First-principles data

## Li2CO3 in P61
PBE0 results
net magnetic moment: 0.00 μB/atom

## Hg₂SCN in P-1, triclinic
optB88-vdW results
net magnetic moment: 0.00 μB/atom

## mercury(II) tellurite (HgTeO₃) in P2₁, monoclinic
r²SCAN+rVV10 results
net magnetic moment: 0.00 μB/atom

## Ba₃SnN in P6₃/mmc, hexagonal
r2SCAN meta-GGA results
net magnetic moment: 0.17 μB/atom

## ganomalite (Ca₅Pb₉MnSi₉O₃₃)
r2SCAN meta-GGA results
remark: the magnetic order is undecided
net magnetic moment: 0.09 μB/atom

## GdOs₂B₂ in Fddd, orthorhombic
r2SCAN meta-GGA results
net magnetic moment: 1.39 μB/atom

## GaSiP in P3m1, trigonal
r2SCAN meta-GGA results
net magnetic moment: 0.00 μB/atom

## ZrAs2 in Pnma
r2SCAN meta-GGA results
net magnetic moment: 0.00 μB/atom

## PdInSn in F-43m, cubic
r2SCAN meta-GGA results
net magnetic moment: 0.00 μB/atom

## CuUNS in P4/nmm, tetragonal
r2SCAN meta-GGA results
remark: the magnetic order is undecided
net magnetic moment: 0.00 μB/atom

## Hf₂Co in I4/mcm, tetragonal
DFT (PBE) results
net magnetic moment: 0.00 μB/atom

## NaCu₃Te₂ in R-3m, rhombohedral
r2SCAN meta-GGA results
net magnetic moment: 0.00 μB/atom